First-principles data

At the GGA-PBEsol level, CuNi3 [#166] shows a spin-resolved e-ph coupling parameter λ (minority spin) of 0.25 and a λ_tr (minority spin) of 0.29.
According to SCAN, Co2PdCuO4 [#10] (remark: doubtful: it includes the strain energy of another functional's geometry) has an E_f of -1.2 eV/atom.
According to r2SCAN+U+rVV10, C4H12Cu3Mo2N2O10 [#2] has a compression modulus of 54 GPa.
At the r²SCAN level, CaCu2F8 [I422] (remark: signs depend on the cell's orientation) shows a purely electronic Pockels coefficient r41 of 0.00 pm/V.
According to r²SCAN, Zn4NiLa [#187] has a Ni NQCC (absolute value) of 3.85 MHz and a highest nuclear quadrupole resonance frequency of nickel of 1.93 MHz.
At the PBEsol on HSE06 bands + SOC level, holes in LiNbO3-type TaLiO3 shows a transport effective mass along the a axis at 300 K of 2.7 m_e and a transport effective mass in the c direction at 300 K of 3.5 m_e.
According to r2SCAN+rVV10 shifted to the HSE06 gap, C18H34B2FeN2 [#2] has a photon energy at which the direct absorption coefficient reaches 1 μm⁻¹ of 5.73 eV, a calculated absorption onset relative to the band gap of 0.92 eV, a photon energy at which the direct absorption coefficient reaches 10 μm⁻¹ of 6.15 eV, an absorption coefficient at 589 nm from direct transitions of 0.00 per μm and a theoretical maximum power conversion efficiency of a 0.5 μm thick solar cell from direct absorption of 0.0 %.
At the r²SCAN level, Dy2Ge3O9 [#2] shows a modulus of rigidity of 65 GPa and an elastic modulus of 170 GPa.
According to r²SCAN, Rh6BSb2 [C2/m] has a color coordinate L* of 84, a redness (a*) of 1, a CIELAB b* of 4 and a chroma C* of 5.
According to r²SCAN, Ba4GdIr3O12 [C2/m] has a calculated E_g (with SOC) of 0.00 eV.
According to r²SCAN, InFe4Zr [#216] has a compression modulus of 125 GPa.
At the r²SCAN level, MgTi [P4/nmm] shows a plasma energy ħω_p of 3.59 eV, a Fermi-surface rms average of v_F of 4.44 ×10⁵ m/s, a product of resistivity and mean free path of 20.5 ×10⁻¹⁶ Ω m², a plasma frequency along the direction where it is lowest of 2.58 eV, a maximum Drude plasma frequency of 4.01 eV and a product of bulk resistivity and mean free path (ρ_0λ) along the optimal axis of 16.0 ×10⁻¹⁶ Ω m².
At the GGA-PBEsol level, PbWF6 [R-3] (remark: without LO-TO splitting) shows a highest-frequency Γ mode without LO–TO splitting of 554 cm^-1.
At the r²SCAN level, Pt3Rh5 [#123] shows a modulus of rigidity of 128 GPa, an elastic modulus of 331 GPa, a Poisson's ratio σ of 0.30, a volumetric mass density of 15.9 g/cc, a hydrostatic bulk modulus of 269 GPa and a universal anisotropy of 0.23.
According to r²SCAN, ZrPbO3 [#14] has an effective mass of electrons of 1.10 m_e.
At the HSE06 + SOC level, holes in MgAl2Cl8 [C2/c] (remark: The holes are so heavy that they may hop rather than move in bands, which the calculation assumes) shows a Seebeck coefficient (1e+18 cm⁻³ doping, 600 K) of 804 uV/K, a Seebeck coefficient (1e+19 cm⁻³ doping, 600 K) of 606 uV/K, a Seebeck coefficient (1e+20 cm⁻³ doping, 600 K) of 407 uV/K and a Seebeck coefficient (1e+21 cm⁻³ doping, 600 K) of 209 uV/K.